{"compound": "titanium iron telluride Ti6FeTe2", "space_group": "P-62m", "method": "r²SCAN", "average Fe spin magnetic moment within the atomic sphere [μ_B]": 1.63}